With HSE06+SOC, we obtain for holes in CuHg2InS4 in Pmn21 a Seebeck coefficient at 300 K (doping 1e+18 per cm³) of 560 μV/K, a Seebeck coefficient at 300 K (doping 1e+19 per cm³) of 365 μV/K, a Seebeck coefficient at 300 K (doping 1e+20 per cm³) of 186 μV/K and a Seebeck coefficient at 300 K (doping 1e+21 per cm³) of 63 μV/K.
With HSE06+SOC, we obtain for mobile electrons in pyrite-type GeN$_{2}$ in Pa-3, #205 a Seebeck coefficient at 300 K (doping 1e+18 per cm³) of -589 μV/K, a Seebeck coefficient at 300 K (doping 1e+19 per cm³) of -392 μV/K, a Seebeck coefficient at 300 K (doping 1e+20 per cm³) of -202 μV/K and a Seebeck coefficient at 300 K (doping 1e+21 per cm³) of -64 μV/K.
With r²SCAN+SOC, we obtain for holes in C14H16N2O8Zn in P-1 a Seebeck coefficient at 300 K (doping 1e+18 per cm³) of 659 μV/K, a Seebeck coefficient at 300 K (doping 1e+19 per cm³) of 461 μV/K, a Seebeck coefficient at 300 K (doping 1e+20 per cm³) of 264 μV/K and a Seebeck coefficient at 300 K (doping 1e+21 per cm³) of 84 μV/K.
With r²SCAN+SOC, we obtain for mobile electrons in B$_{2}$K$_{2}$S$_{7}$ in C2/c, #15 a Seebeck coefficient at 300 K (doping 1e+18 per cm³) of -636 μV/K, a Seebeck coefficient at 300 K (doping 1e+19 per cm³) of -438 μV/K, a Seebeck coefficient at 300 K (doping 1e+20 per cm³) of -244 μV/K and a Seebeck coefficient at 300 K (doping 1e+21 per cm³) of -67 μV/K.
Calculations on p-type conduction in Nb$_{2}$O$_{8}$Sr$_{3}$ in R-3m, #166 with HSE06+SOC yield a Seebeck coefficient at 300 K (doping 1e+18 per cm³) of 759 μV/K, a Seebeck coefficient at 300 K (doping 1e+19 per cm³) of 561 μV/K, a Seebeck coefficient at 300 K (doping 1e+20 per cm³) of 363 μV/K and a Seebeck coefficient at 300 K (doping 1e+21 per cm³) of 169 μV/K.
Calculations on holes in W3MoTe6Se2 in P3m1 with HSE06+SOC yield a Seebeck coefficient at 300 K (doping 1e+18 per cm³) of 443 μV/K, a Seebeck coefficient at 300 K (doping 1e+19 per cm³) of 250 μV/K, a Seebeck coefficient at 300 K (doping 1e+20 per cm³) of 69 μV/K and a Seebeck coefficient at 300 K (doping 1e+21 per cm³) of 22 μV/K.
With r²SCAN+SOC, we obtain for p-type conduction in ordered HgSe$_{0.5}$S$_{0.5}$ in I-42d, #122 (remark: The undoped crystal's own electrons and holes change the coefficient by 10 μV/K or more up to 10¹⁹ per cm³ at 300 K, up to 10²⁰ at 600 K and up to 10²⁰ at 900 K, and the second set's often at heavier doping and lower temperature too. Those values, of which some even have their sign reversed, hang on the gap, and on giving electrons and holes the same relaxation time. r2SCAN can close a real gap. HSE06 gives these bands a gap of 0.01 eV) a Seebeck coefficient at 300 K (doping 1e+18 per cm³) of -38 μV/K, a Seebeck coefficient at 300 K (doping 1e+19 per cm³) of 95 μV/K, a Seebeck coefficient at 300 K (doping 1e+20 per cm³) of 162 μV/K and a Seebeck coefficient at 300 K (doping 1e+21 per cm³) of 51 μV/K.
Calculations on p-type conduction in CuRbS$_{4}$Y$_{2}$ in Cmcm, #63 with r²SCAN+SOC (remark: The undoped crystal's own electrons and holes change the coefficient by 10 μV/K or more up to 10¹⁸ per cm³ at 900 K, and the second set's often at heavier doping and lower temperature too. Those values hang on the gap, and on giving electrons and holes the same relaxation time. r2SCAN usually makes a gap too narrow) yield a Seebeck coefficient at 300 K (doping 1e+18 per cm³) of 550 μV/K, a Seebeck coefficient at 300 K (doping 1e+19 per cm³) of 354 μV/K, a Seebeck coefficient at 300 K (doping 1e+20 per cm³) of 178 μV/K and a Seebeck coefficient at 300 K (doping 1e+21 per cm³) of 81 μV/K.
With r²SCAN+SOC, we obtain for mobile electrons in barium pyrovanadate (Ba$_{2}$V$_{2}$O$_{7}$) in C2/m, #12 a Seebeck coefficient at 300 K (doping 1e+18 per cm³) of -723 μV/K, a Seebeck coefficient at 300 K (doping 1e+19 per cm³) of -525 μV/K, a Seebeck coefficient at 300 K (doping 1e+20 per cm³) of -328 μV/K and a Seebeck coefficient at 300 K (doping 1e+21 per cm³) of -145 μV/K.
With HSE06+SOC, we obtain for p-type conduction in lanthanum hafnate (La$_{2}$Hf$_{2}$O$_{7}$) in Cmc2$_{1}$, #36 (remark: The holes are so heavy that they may hop rather than move in bands, which the calculation assumes) a Seebeck coefficient at 300 K (doping 1e+18 per cm³) of 706 μV/K, a Seebeck coefficient at 300 K (doping 1e+19 per cm³) of 508 μV/K, a Seebeck coefficient at 300 K (doping 1e+20 per cm³) of 314 μV/K and a Seebeck coefficient at 300 K (doping 1e+21 per cm³) of 150 μV/K.
Calculations on mobile electrons in BaMgO$_{8}$Si$_{2}$Sr$_{2}$ in P-3m1, #164 with r²SCAN+SOC yield a Seebeck coefficient at 300 K (doping 1e+18 per cm³) of -385 μV/K, a Seebeck coefficient at 300 K (doping 1e+19 per cm³) of -196 μV/K and a Seebeck coefficient at 300 K (doping 1e+20 per cm³) of -60 μV/K.
With HSE06+SOC, we obtain for p-type conduction in Al$_{2}$MgSe$_{2}$Te$_{2}$ in C2, #5 a Seebeck coefficient at 300 K (doping 1e+18 per cm³) of 524 μV/K, a Seebeck coefficient at 300 K (doping 1e+19 per cm³) of 335 μV/K, a Seebeck coefficient at 300 K (doping 1e+20 per cm³) of 192 μV/K and a Seebeck coefficient at 300 K (doping 1e+21 per cm³) of 75 μV/K.
Calculations on p-type conduction in yttrium orthoaluminate (YAlO$_{3}$) in R-3c, #167 with HSE06+SOC yield a Seebeck coefficient at 300 K (doping 1e+18 per cm³) of 555 μV/K, a Seebeck coefficient at 300 K (doping 1e+19 per cm³) of 359 μV/K, a Seebeck coefficient at 300 K (doping 1e+20 per cm³) of 185 μV/K and a Seebeck coefficient at 300 K (doping 1e+21 per cm³) of 106 μV/K.
Calculations on mobile electrons in LaPPd in P6$_{3}$/mmc, #194 with r²SCAN+SOC (remark: The undoped crystal's own electrons and holes change the coefficient by 10 μV/K or more up to 10²¹ per cm³ at 300 K, up to 10²¹ at 600 K and up to 10²¹ at 900 K, and the second set's often at heavier doping and lower temperature too. Those values hang on the overlap, and on giving electrons and holes the same relaxation time. r2SCAN can close a real gap. HSE06 gives these bands no gap) yield a Seebeck coefficient at 300 K (doping 1e+18 per cm³) of -4 μV/K, a Seebeck coefficient at 300 K (doping 1e+19 per cm³) of -4 μV/K and a Seebeck coefficient at 300 K (doping 1e+20 per cm³) of -5 μV/K.
Calculations on p-type conduction in lithium hexafluorostannate (Li$_{2}$SnF$_{6}$) in P4$_{2}$/mnm, #136 with HSE06+SOC yield a Seebeck coefficient at 300 K (doping 1e+18 per cm³) of 645 μV/K, a Seebeck coefficient at 300 K (doping 1e+19 per cm³) of 447 μV/K, a Seebeck coefficient at 300 K (doping 1e+20 per cm³) of 254 μV/K and a Seebeck coefficient at 300 K (doping 1e+21 per cm³) of 90 μV/K.
With HSE06+SOC, we obtain for p-type conduction in alpha-potassium tetrabromozincate a Seebeck coefficient at 300 K (doping 1e+18 per cm³) of 582 μV/K, a Seebeck coefficient at 300 K (doping 1e+19 per cm³) of 386 μV/K, a Seebeck coefficient at 300 K (doping 1e+20 per cm³) of 201 μV/K and a Seebeck coefficient at 300 K (doping 1e+21 per cm³) of 74 μV/K.